Simulation summary

Task: estimate the r2SCAN0 result for TiCl4 [P21/c].
Answer: unit cell volume 645.2 Å³, number of atoms in the cell 20 and volume per atom 32.26 Å³

Q: What does SCAN give for VC [P-6m2]?
A: The unit cell volume is 18.42 Å³ and the number of atoms in the cell is 2.